First-principles data

hexagonal Ti5GaSb3 (P63/mcm); DFT-r2SCAN; calculated VBM–CBM gap: 0.0 eV
triclinic LaLu(BO3)2 (P-1); DFT-r2SCAN; formation enthalpy: -3.3 eV per atom
monoclinic Li2Se2AsPS2 (Pm), periodic 3/3 multilayer; PET-MAD-S 1.6 (machine-learned potential); formation enthalpy: -0.7 eV per atom
Cu6WSiS8 (P63mc); DFT-r2SCAN; Pugh's ratio B/G: 2.39; longitudinal wave velocity: 4.71 km/s; transverse speed of sound: 2.44 km/s; mean sound velocity v_m: 2.74 km/s; Debye characteristic temperature: 308 K; minimum lattice thermal conductivity κ_min: 0.76 W m-1 K-1
hexagonal Hf3Ru3SiP2 (P-62m); DFT-r2SCAN; per-atom electron population of the occupied Hf(5d) states: 3.1; occupied Hf 5d band center relative to the Fermi level: -3.51 eV; per-atom electron population of the occupied Ru(4d) states: 7.4; occupied Ru 4d band center relative to the Fermi level: -3.05 eV; per-atom electron population of the occupied Si(3p) states: 2.8; occupied Si 3p band center relative to the Fermi level: -4.43 eV
triclinic C14H18N12O8Zn (P-1); r²SCAN+rVV10 shifted to the HSE06 gap; absorption threshold for vertical transitions at α = 1 μm⁻¹: 4.14 eV; calculated excess of the optical onset over the energy gap: 0.06 eV; absorption threshold for vertical transitions at α = 10 μm⁻¹: 4.78 eV; direct-transition absorption coefficient α(589 nm): 0.00 per μm; η_max of an ideal 0.5 μm thick solar cell (direct transitions only): 0.0 %
CaB12H12 (C2/c), electrons; HSE06+SOC; thermopower S with 1e+18 carriers/cm³ at 900 K: -584 μV/K; thermopower S with 1e+19 carriers/cm³ at 900 K: -386 μV/K; thermopower S with 1e+20 carriers/cm³ at 900 K: -199 μV/K; thermopower S with 1e+21 carriers/cm³ at 900 K: -73 μV/K
orthorhombic Gd3GaO6(110)/trigonal CaMg2Sb2(10-11); r²SCAN+rVV10; ideal work of separation: 1.09 J/m²; d_min (film–substrate): 1.95 angstrom; dipole potential step across the interface: -1.26 eV
glassy titanium niobium scandium zirconium oxide (Nb/(Ti+Nb+Sc+Zr) = 0.23, Sc/(Ti+Nb+Sc+Zr) = 0.1, Zr/(Ti+Nb+Sc+Zr) = 0.05); r²SCAN+rVV10 (remark: a learned potential made the glass); harmonic specific heat at 500 K: 0.723 kJ/(kg K); harmonic specific heat at 600 K: 0.750 kJ/(kg K)
YIr2Si2 (P4/nmm); DFT-r2SCAN; one-dimensional r.m.s. amplitude of vibration of yttrium atoms at 298 K: 0.078 angstrom; one-dimensional r.m.s. amplitude of vibration of iridium atoms at 298 K: 0.066 angstrom; one-dimensional r.m.s. amplitude of vibration of silicon atoms at 298 K: 0.075 angstrom
orthorhombic ordered Mg0.5Hg0.5Te (Pmn21); DFT-r2SCAN; lowest optical phonon frequency at Γ (imaginary shown as negative): 17.33 cm-1; orientation-averaged phonon thermal conductivity at room temperature: 1.208 W m-1 K-1; isotopically pure lattice thermal conductivity κ_pure at room temperature, averaged over x, y and z: 1.216 W m-1 K-1
monoclinic niobium(V) oxide (P21/m); r²SCAN+rVV10 and r²SCAN; α_e: 2.42; e⁻ polaron binding energy: 196 meV; polaronic electron mass: 2.2 m₀; Frohlich coupling strength for holes: 3.81; hole polaron binding energy: 319 meV; polaron-renormalized hole effective mass: 8.4 m₀
monoclinic V2MoS6 (C2/m), 2D sheet, 1 monolayer; PBEsol+DMFT; largest persistent d-electron local moment in the paramagnet: 0.194 μB; largest instantaneous d-shell magnetic moment: 1.779 μB; quasiparticle mass renormalisation: 1.214
monoclinic C12H8MnN8 (P21); r²SCAN+rVV10 shifted to the HSE06 gap; absorption threshold for vertical transitions at α = 1 μm⁻¹: 3.25 eV; calculated excess of the optical onset over the energy gap: 0.01 eV; absorption threshold for vertical transitions at α = 10 μm⁻¹: 4.33 eV; direct-transition absorption coefficient α(589 nm): 0.00 per μm; η_max of an ideal 0.5 μm thick solar cell (direct transitions only): 1.9 %
orthorhombic TiAuGa2 (Cmcm); DFT-r2SCAN; average Bader charge of Ti: 1.21 e; average Bader charge of Au: -0.87 e; average Bader charge of Ga: -0.17 e
monoclinic Zr3O3N2 (Cm), valence-band holes; HSE06+SOC; thermopower S with 1e+18 carriers/cm³ at 900 K: 760 μV/K; thermopower S with 1e+19 carriers/cm³ at 900 K: 562 μV/K; thermopower S with 1e+20 carriers/cm³ at 900 K: 363 μV/K; thermopower S with 1e+21 carriers/cm³ at 900 K: 162 μV/K
Zr3Zn4In2 (C2/m); DFT-r2SCAN; wavelength of the dip in R(λ): 440 nm; reflectance R(λ_dip): 41 %
tetragonal Y3Au2In (P4/mmm), (100)-plane biaxial strain: +1%; DFT-r2SCAN; average DOS within approximately ±0.2 eV of the Fermi level: 0.571 states/eV per atom; total energy per atom referenced to zero strain: 1.576 meV atom⁻¹; average in-plane stress (tensile positive): 1.036 GPa
Y6WBi2 (P-62m); r²SCAN+rVV10; site-resolved magnetic moment (W): -0.44 μB
orthorhombic Ti3RhC (Imma); DFT-r2SCAN; electronic DOS at the Fermi energy: 0.67 per eV per atom
Cu3Zn (Imm2); DFT-r2SCAN; per-atom electron population of the occupied Cu(3d) states: 9.8; occupied Cu 3d band center relative to the Fermi level: -3.16 eV; per-atom electron population of the occupied Zn(3d) states: 10; occupied Zn 3d band center relative to the Fermi level: -7.77 eV
tetragonal TaRh (P4/mmm); M06-SX; average DOS within approximately ±0.2 eV of the Fermi level: 0.494 states/eV per atom; average v_F: 9.613 10⁵ m/s
tetragonal CaPdAuGa2 (I-4m2); DFT (LDA); formation enthalpy: -0.7 eV per atom
tetragonal Mg2WPd9 (P4/mmm), Sn_Mg center, site fraction 1/8; DFT-HSE06; energy of substitution: -0.4 eV
monoclinic KNiRhS3 (P21/m); DFT-r2SCAN; formation enthalpy: -0.8 eV per atom
CsEu(SeO4)2 (R-3); DFT-r2SCAN; formation enthalpy: -1.5 eV per atom
tetragonal La2Ir3AuAs4 (P-4m2); DFT-r2SCAN; worst-axis resistivity scaling figure of merit ρ_0 × λ: 32.8 ×10⁻¹⁶ Ω m²; spin polarisation of the current: 10 %
β-Al0.5In0.25Ga1.25O3–β-Ga1.25Al0.75O3 heterointerface, pseudomorphic on β-Al0.5In0.25Ga1.25O3(−201); a dielectric-dependent hybrid+SOC (remark: this method failed a lab check: barrier for holes); valence band offset ΔE_v (positive if lower in β-Ga1.25Al0.75O3): 0.248 eV
1T-TiTe2 (P-3m1), at 600 K; r²SCAN+rVV10; median group velocity of heat-carrying phonons along the direction of lowest thermal conductivity: 0.96 km/s; median lifetime of heat-carrying phonons along the direction of lowest thermal conductivity: 25 ps
glassy SiAlON (20.5 at.% Si, 18.1 at.% Al, 47.9 at.% O and 13.5 at.% N); r²SCAN+rVV10 (remark: a learned potential made the glass); mass density (ρ): 2.828 g/cm³; elastic modulus (E): 127.509 GPa; mean cation coordination number: 4.137; mean bond length: 1.742 angstrom; ΔE_form: -2.580 eV per atom
tetragonal HfPd4Au4 (I4/mmm); DFT-r2SCAN; NN Hf–Pd separation: 2.78 angstrom; NN Pd–Au separation: 2.82 angstrom
MnFe3 (I4/mmm); r²SCAN+SOC; spin-only saturation magnetization μ₀M_s: 2.70 T